We ran r2SCAN+SOC on AuZn (P213) and found that its unit cell volume is 126.1 Å³ and its number of formula units Z is 4. We ran r2SCAN on Sc3AlGeO8 (Cm) and found that its unit cell volume (26 atoms) is 293.4 Å³.